Calculations on C6H10N3O11P2Tb (No. 15) with r²SCAN+rVV10 yield a mean Bader basin volume (Tb) of 13.2 Å³, a mean Bader basin volume (C) of 7.7 Å³, a mean Bader basin volume (P) of 3.5 Å³, a mean Bader basin volume (O) of 16.2 Å³, a mean Bader basin volume (N) of 9.1 Å³ and a mean Bader basin volume (H) of 5.0 Å³. Calculations on SrTi(BO3)2 (No. 148) with r2SCAN yield an electrons per atom (filled shells, Ti 3d) of 1.9, a band centre from the valence band top (filled shells, Ti 3d) of -3.42 eV, an electrons per atom (filled shells, B 2p) of 1.0, a band centre from the valence band top (filled shells, B 2p) of -4.27 eV, an electrons per atom (filled shells, O 2p) of 5.0 and a band centre from the valence band top (filled shells, O 2p) of -2.54 eV. Calculations on YScSe2O6F2 (No. 6) with optB88-vdW (remark: doubtful: it includes the strain energy of another functional's geometry) yield an energy of formation of -2.5 eV/atom. Calculations on K2FeNpO6 (No. 225) with r²SCAN+U yield an electrons per atom (filled shells, Np 5f) of 3.5, a band centre from the valence band top (filled shells, Np 5f) of -2.42 eV, an electrons per atom (filled shells, O 2p) of 4.7 and a band centre from the valence band top (filled shells, O 2p) of -2.30 eV. Calculations on electrons in AuAsSe (Pca21) with HSE06+SOC yield a Seebeck coefficient at 300 K (doping 1e+18 per cm³) of -416 μV/K, a Seebeck coefficient at 300 K (doping 1e+19 per cm³) of -225 μV/K, a Seebeck coefficient at 300 K (doping 1e+20 per cm³) of -71 μV/K and a Seebeck coefficient at 300 K (doping 1e+21 per cm³) of -23 μV/K. With r²SCAN+U, we obtain for the (010) surface of nickel(II) pyrovanadate (Ni2V2O7) (No. 12) (top layer Ni, then 2 O) a moment within spheres of topmost atoms (Ni) of 1.59 μB. With LDA, we obtain for KAgF6 (No. 166) (under 6 GPa pressure) a static permittivity of 5. Calculations on Cu2(SO4)3 (C2/c) with HSE06 yield a calculated band gap of 1.5 eV. Calculations on a carbon dopant on an aluminum site neighboring a fluorine dopant on an oxygen site in alpha-aluminum(III) oxide with HSE06 (remark: C_Al–F_O(-4) can rearrange into a lower defect; C_Al–F_O(-4) has rearranged away from the named sites; C_Al–F_O(-4) may not be converged; C_Al–F_O can rearrange into a lower defect) yield a net spin moment (charge -4) of 0 μB. Calculations on B on Si's site next to P on Si's site in beta-Si3N4 (P63/m) with r2SCAN yield a transition level above valence band (+1/0) of -0.14 eV and a transition level above valence band (0/-2) of 3.75 eV. With r2SCAN, we obtain for NaCuGa2O4 (P-6m2) a density of 5.216 g/cm³, a mean distance to the nearest neighbour of 1.954 Å, a lattice constant a of 2.990 Å, a lattice constant c of 11.92 Å and a mean distance from the Na site to its 2 nearest neighbours of 2.089 Å. Calculations on Ge16S30Sb9Se45 glass with r²SCAN+rVV10 (remark: a learned potential made the glass) yield a density of 3.778 g/cm³, a Young's modulus of 13.3 GPa, a mean coordination of 2.42, a mean bond length of 2.360 Å and a formation energy of -0.131 eV/atom. With r²SCAN+rVV10, we obtain for Ba2IBrF2 (No. 99) a mean Bader basin volume (Ba) of 24.9 Å³, a mean Bader basin volume (I) of 45.6 Å³, a mean Bader basin volume (Br) of 37.7 Å³ and a mean Bader basin volume (F) of 14.4 Å³. Calculations on Ca2Eu2Bi2O (I4/mmm) with HSE06 yield a calculated band gap of 0.6 eV. Calculations on MnV(PO4)2 (No. 11) with r²SCAN+U yield a bulk over shear modulus of 1.25, a longitudinal sound speed of 5.61 km/s, a transverse sound speed of 3.49 km/s, a mean sound speed of 3.85 km/s, a Debye temperature of 503 K and a minimum lattice thermal conductivity of 1.3 W/(m K). With PBEsol, we obtain for TiNb3 (No. 225) an elastic Debye temperature of 233.6 K. Experimentally, Ti0.25Nb0.75 (alloy, Im-3m) has a Debye temperature of 254 K (calorimetric, low-temperature specific heat).